Simulation summary

When RhFeHfSc in P4mm is calculated with r²SCAN, the plasma frequency is 3.25 eV, the rms Fermi velocity is 4.85 ×10⁵ m/s, the resistivity times mean free path is 23.9 ×10⁻¹⁶ Ω m², the lowest plasma frequency is 2.96 eV, the highest plasma frequency is 3.78 eV and the resistivity times mean free path along best axis is 18.7 ×10⁻¹⁶ Ω m².

When La4SiTe2S in P2/m is calculated with r²SCAN+rVV10, the plasma frequency is 3.08 eV, the rms Fermi velocity is 5.04 ×10⁵ m/s, the resistivity times mean free path is 27.5 ×10⁻¹⁶ Ω m², the lowest plasma frequency is 2.48 eV, the highest plasma frequency is 3.55 eV and the resistivity times mean free path along best axis is 21.4 ×10⁻¹⁶ Ω m².

When AlCo<sub>2</sub>Sc in P4/mmm is calculated with r²SCAN, the plasma frequency is 3.52 eV, the rms Fermi velocity is 3.73 ×10⁵ m/s, the resistivity times mean free path is 16.9 ×10⁻¹⁶ Ω m², the lowest plasma frequency is 3.27 eV, the highest plasma frequency is 3.63 eV and the resistivity times mean free path along best axis is 15.3 ×10⁻¹⁶ Ω m².

When tetragonal YRuRh2C in No. 123 is calculated with r²SCAN, the plasma frequency is 3.89 eV, the rms Fermi velocity is 3.46 ×10⁵ m/s, the resistivity times mean free path is 12.4 ×10⁻¹⁶ Ω m², the lowest plasma frequency is 3.61 eV, the highest plasma frequency is 4.40 eV and the resistivity times mean free path along best axis is 9.51 ×10⁻¹⁶ Ω m².

We ran r²SCAN on Zn<sub>4</sub>Au<sub>7</sub>Pt in P-1 and found that its plasma frequency is 5.15 eV, its rms Fermi velocity is 7.74 ×10⁵ m/s, its resistivity times mean free path is 15.4 ×10⁻¹⁶ Ω m², its lowest plasma frequency is 4.38 eV, its highest plasma frequency is 5.59 eV and its resistivity times mean free path along best axis is 12.8 ×10⁻¹⁶ Ω m².

We ran r²SCAN on AlGa<sub>3</sub> in Imm2 and found that its plasma frequency is 11.97 eV, its rms Fermi velocity is 15.8 ×10⁵ m/s, its resistivity times mean free path is 5.63 ×10⁻¹⁶ Ω m², its lowest plasma frequency is 11.45 eV, its highest plasma frequency is 12.71 eV and its resistivity times mean free path along best axis is 5.09 ×10⁻¹⁶ Ω m².

When GaAuPd in P-62m is calculated with r²SCAN, the plasma frequency is 5.65 eV, the rms Fermi velocity is 10.3 ×10⁵ m/s, the resistivity times mean free path is 16.2 ×10⁻¹⁶ Ω m², the lowest plasma frequency is 5.45 eV, the highest plasma frequency is 6.03 eV and the resistivity times mean free path along best axis is 13.9 ×10⁻¹⁶ Ω m².

When Co3SnTe5 in P2/m is calculated with r²SCAN, the plasma frequency is 2.17 eV, the rms Fermi velocity is 3.39 ×10⁵ m/s, the resistivity times mean free path is 38.3 ×10⁻¹⁶ Ω m², the lowest plasma frequency is 1.73 eV, the highest plasma frequency is 2.78 eV and the resistivity times mean free path along best axis is 25.5 ×10⁻¹⁶ Ω m².

When AuPd<sub>2</sub>Mg<sub>8</sub> in C2/m is calculated with r²SCAN, the plasma frequency is 6.19 eV, the rms Fermi velocity is 9.05 ×10⁵ m/s, the resistivity times mean free path is 12.3 ×10⁻¹⁶ Ω m², the lowest plasma frequency is 5.47 eV, the highest plasma frequency is 6.70 eV and the resistivity times mean free path along best axis is 10.8 ×10⁻¹⁶ Ω m².

We ran r²SCAN+rVV10 on Ag<sub>2</sub>Te<sub>2</sub>Se<sub>3</sub> in P-1 and found that its plasma frequency is 3.27 eV, its rms Fermi velocity is 5.48 ×10⁵ m/s, its resistivity times mean free path is 26.9 ×10⁻¹⁶ Ω m², its lowest plasma frequency is 1.68 eV, its highest plasma frequency is 4.23 eV and its resistivity times mean free path along best axis is 17.3 ×10⁻¹⁶ Ω m².

We ran r²SCAN on Fe<sub>4</sub>TaTi in F-43m and found that its plasma frequency is 3.56 eV, its rms Fermi velocity is 3.14 ×10⁵ m/s, its resistivity times mean free path is 12.7 ×10⁻¹⁶ Ω m² and its spin polarisation of current is -11 %.

When Sn<sub>2</sub>Ti<sub>4</sub>N in I4/mmm is calculated with r²SCAN, the plasma frequency is 2.72 eV, the rms Fermi velocity is 2.51 ×10⁵ m/s, the resistivity times mean free path is 18.4 ×10⁻¹⁶ Ω m², the lowest plasma frequency is 2.60 eV, the highest plasma frequency is 2.77 eV and the resistivity times mean free path along best axis is 18.0 ×10⁻¹⁶ Ω m².